Simulation summary

compound & symmetry & system & theory & result \\
\hline
C$_{13}$H$_9$ClN$_4$OS & P-1 & - & r²SCAN+rVV10 & density of states effective mass for electrons 6.4 m_0; conduction band effective density of states N$_c$ at 300 K 4.1e+20 per cm³; E$_{CB2}$ − E$_{CB1}$ 0.18 eV; hole mass 21 m_0; hole DOS effective mass 8.8 m_0; effective DOS N$_v$ (T = 300 K) 6.5e+20 per cm³ \\
NbIr & P2$_1$/m & - & r2SCAN meta-GGA & second-order elastic constant C$_{46}$ -34.8 GPa \\
Pt$_2$AgIn$_4$ & R-3m & - & r2SCAN meta-GGA & bulk modulus 83 GPa \\
3R beta-CuSCN & R3m & Cl on S's site & r²SCAN with HSE06 band edges & trap level E$_t$ − E$_v$ (0/-1) 0.76 eV; trap depth E$_c$ − E$_t$ (0/-1) 2.67 eV \\